Simulation summary

Co$_{3}$VSe$_{4}$ [#215] / PET-OMat-S (machine-learned potential) (remark: without LO-TO splitting) / top zone-centre optical mode 327 1/cm
Rh$_{2}$Mg$_{5}$La [#71] / r2SCAN / absorptive part of the interband relative permittivity at 3 eV 9.9 / absorptive part of the interband relative permittivity at 5 eV 4.0
Sc$_{2}$Se$_{3}$ [#163] / r2SCAN / wavenumber of the highest-lying longitudinal polar phonon 314 1/cm
Zn$_{2}$RhMn [#139] / r2SCAN / V$_{zz}$(Zn) -3.85 ×10²¹ V/m² / asymmetry parameter η of the Zn EFG tensor 0.00 / magnitude of C$_{Q}$(Zn) 11.4 MHz / highest zero-field quadrupole resonance frequency of the Zn nuclei 3.41 MHz